Computed values

Formula  Symmetry  Method  Result
chalcopyrite CdGeP2  -  optB88-vdW  unit cell volume (Z = 4) 368.3 Å³
PbSnS2 (lead tin sulfide)  Amm2, #38  rVV10  unit cell volume 208.8 Å³; number of atoms in the cell 8; volume per atom 26.10 Å³
BaSrMgPd  R3m  r²SCAN+rVV10  unit cell volume (hexagonal axes) 454.3 Å³; number of atoms in the cell 12
intermetallic CoNi2Pd2  I4/mmm, #139  PBEsol  unit cell volume (10 atoms) 121.5 Å³
intermetallic Ba2PtAu  Amm2, #38  N12  unit cell volume (Z = 2) 248.8 Å³
ordered Hf3Te0.5Se1.5  Amm2, #38  rVV10  unit cell volume 461.9 Å³; number of atoms in the cell 20; volume per atom 23.09 Å³
ZrGe (zirconium germanide)  Cmcm, #63  PBEsol  unit cell volume 146.3 Å³; number of atoms in the cell 8; volume per atom 18.29 Å³
MgZnSe2  P4/mmm  LDA  unit cell volume (4 atoms) 76.18 Å³
Cu4Zn2Ge2S4Te3Se  P1, #1  PBEsol  unit cell volume (16 atoms) 343.2 Å³
intermetallic LaYIr2Zn  Pmmn, #59  PBEsol  unit cell volume 407.8 Å³; number of atoms in the cell 20; volume per atom 20.39 Å³
zinc-blende ZnSe  F-43m  SevenNet-l3i5 (machine-learned potential)  unit cell volume 189.1 Å³; number of formula units Z 4
CdZn2Te3 (cadmium zinc telluride)  Imm2, #44  r²SCAN  unit cell volume (12 atoms) 367.2 Å³